DFT results

- Ir3Zn4 (P63/m): r²SCAN ΔE_hull 105 meV per atom, cohesive energy of the solid 4.05 eV atom⁻¹, DOS(EF) 0.44 per eV per atom, unrenormalised electronic heat capacity coefficient 7.28 mJ/(mol K²), ρ_calc 14.33 g/cc, spin-orbit-corrected formation energy per atom -0.152 eV atom⁻¹
- Pd3Bi (I4/mmm): r²SCAN ΔE_hull 10 meV per atom, cohesive energy of the solid 3.88 eV atom⁻¹, DOS(EF) 0.36 per eV per atom, unrenormalised electronic heat capacity coefficient 3.36 mJ/(mol K²), ρ_calc 12.68 g/cc, spin-orbit-corrected formation energy per atom -0.172 eV atom⁻¹
- MgAu2 (Cmcm): r²SCAN ΔE_hull 4 meV per atom, cohesive energy of the solid 3.33 eV atom⁻¹, DOS(EF) 0.25 per eV per atom, unrenormalised electronic heat capacity coefficient 1.77 mJ/(mol K²), ρ_calc 13.32 g/cc, spin-orbit-corrected formation energy per atom -0.483 eV atom⁻¹
- Ba2MgPt4In3 (P-4m2): r²SCAN ΔE_hull 48 meV per atom, cohesive energy of the solid 4.36 eV atom⁻¹, DOS(EF) 0.47 per eV per atom, unrenormalised electronic heat capacity coefficient 11.2 mJ/(mol K²), ρ_calc 9.74 g/cc, spin-orbit-corrected formation energy per atom -0.752 eV atom⁻¹
- VAuGa (P21/m): r²SCAN ΔE_hull 3 meV per atom, cohesive energy of the solid 3.88 eV atom⁻¹, DOS(EF) 0.38 per eV per atom, unrenormalised electronic heat capacity coefficient 2.70 mJ/(mol K²), ρ_calc 11.25 g/cc, spin-orbit-corrected formation energy per atom -0.246 eV atom⁻¹
- CaNi2Ir3 (P6/mmm): r²SCAN ΔE_hull 71 meV per atom, cohesive energy of the solid 5.67 eV atom⁻¹, DOS(EF) 0.88 per eV per atom, unrenormalised electronic heat capacity coefficient 12.48 mJ/(mol K²), ρ_calc 12.95 g/cc, spin-orbit-corrected formation energy per atom -0.226 eV atom⁻¹
- Pu4PI5 (C2/m): r²SCAN+U ΔE_hull 0.0 meV per atom, DOS(EF) 0.87 per eV per atom, unrenormalised electronic heat capacity coefficient 20.6 mJ/(mol K²), ρ_calc 7.43 g/cc, D(EF) with spin-orbit interaction 1.06 per eV per atom
- YRhZn (Cmcm): r²SCAN ΔE_hull 16 meV per atom, cohesive energy of the solid 4.41 eV atom⁻¹, DOS(EF) 0.51 per eV per atom, unrenormalised electronic heat capacity coefficient 3.60 mJ/(mol K²), ρ_calc 7.59 g/cc
- YRuGe (Pnma): r²SCAN ΔE_hull 47 meV per atom, cohesive energy of the solid 5.53 eV atom⁻¹, DOS(EF) 0.77 per eV per atom, unrenormalised electronic heat capacity coefficient 5.46 mJ/(mol K²), ρ_calc 7.80 g/cc
- WCr3 (P4/mmm): r²SCAN ΔE_hull 136 meV per atom, cohesive energy of the solid 4.47 eV atom⁻¹, DOS(EF) 0.20 per eV per atom, unrenormalised electronic heat capacity coefficient 1.92 mJ/(mol K²), ρ_calc 10.57 g/cc, spin-orbit-corrected formation energy per atom 0.141 eV atom⁻¹
- La3PdGe3 (C2/m): r²SCAN ΔE_hull 10 meV per atom, cohesive energy of the solid 4.91 eV atom⁻¹, DOS(EF) 0.31 per eV per atom, unrenormalised electronic heat capacity coefficient 5.18 mJ/(mol K²), ρ_calc 6.93 g/cc
- SrYMg2Ni8 (R3m): r²SCAN ΔE_hull 67 meV per atom, cohesive energy of the solid 4.04 eV atom⁻¹, DOS(EF) 0.83 per eV per atom, unrenormalised electronic heat capacity coefficient 23.5 mJ/(mol K²), ρ_calc 6.68 g/cc